potassium silver manganese chloride KAgMnCl6 (space group P312)
functional: SCAN+rVV10
remark: doubtful: it includes the strain energy of another functional's geometry
formation energy from the elements: -1.29 eV/atom

GeSe (space group R-3m), electrons in the conduction band
functional: r2SCAN with spin–orbit coupling
remark: The undoped crystal's own electrons and holes change the coefficient by 10 μV/K or more up to 10¹⁹ per cm³ at 300 K, up to 10²⁰ at 600 K and up to 10²⁰ at 900 K, and the second set's often at heavier doping and lower temperature too. Those values hang on the gap, and on giving electrons and holes the same relaxation time. r2SCAN usually makes a gap too narrow. HSE06 gives these bands a gap of 0.19 eV
peak τ-scaled power factor σS²/τ at 300 K: 19 ×10¹⁰ W/(m K² s)
peak τ-scaled power factor σS²/τ at 600 K: 49 ×10¹⁰ W/(m K² s)
peak τ-scaled power factor σS²/τ at 900 K: 87 ×10¹⁰ W/(m K² s)

BaPdO(AsO4) (space group C2/c)
functional: HSE06 hybrid DFT
calculated band gap: 1.49 eV

CaBi2Cu2O4Se2 (space group I4/mmm)
functional: r2SCAN+rVV10
CIE 1976 lightness: 46
a*: -10
CIE b*: -3
C*ab: 11

C9H15NOS (space group P-1)
functional: r2SCAN+rVV10
occupation n_2p per N atom: 3.2
mean energy of the filled nitrogen 2p states measured from the valence band edge: -3.83 eV
occupation n_3p per S atom: 3.8
mean energy of the filled sulfur 3p states measured from the valence band edge: -3.23 eV

film of Co(0001) on TiO2-terminated BaTiO3(001)
functional: r2SCAN+rVV10
interfacial distance: 1.91 Å

palladium indium selenide Pd8In2Se (space group P4/mmm)
functional: r2SCAN meta-GGA
1D u_rms(Pd) at 298 K: 0.084 Å
1D u_rms(In) at 298 K: 0.081 Å
1D u_rms(Se) at 298 K: 0.080 Å

Fe2Si3 (space group P-4c2)
functional: r2SCAN shifted to the HSE06 gap
calculated optical absorption onset relative to Eg: 0.81 eV
photon energy hν at the 10 per micron onset of direct absorption: 1.89 eV
absorption coefficient at 589 nm from direct transitions: 28 per μm
photovoltaic efficiency limit of a 0.5 μm film from direct optical transitions: 10.7 %

Cr2O2BrF (space group Pmm2)
functional: r2SCAN+U+rVV10
b-axis hole mass mh,b: 0.51 mₑ
mh* (∥ a): 6.3 mₑ

Ti5Sn (space group P-62m)
functional: r2SCAN meta-GGA
absolute value of the spin moment μS at the Ti site (SOC included): 0.38 μB
total spin magnetic moment with spin-orbit coupling: 0.39 μB per formula unit

C28H28Cu2I2N6S2 (space group P-1)
functional: r2SCAN+rVV10
occupation n_2p per N atom: 3.5
mean energy of the filled nitrogen 2p states measured from the valence band edge: -5.35 eV
occupation n_1s per H atom: 0.7
mean energy of the filled hydrogen 1s states measured from the valence band edge: -6.82 eV
occupation n_3d per Cu atom: 9.7
mean energy of the filled copper 3d states measured from the valence band edge: -0.98 eV

V-Cu compound VCu3 (space group Fm-3m)
functional: RPA@PBEsol
remark: doubtful: it includes the strain energy of another functional's geometry
formation energy from the elements: 0.12 eV/atom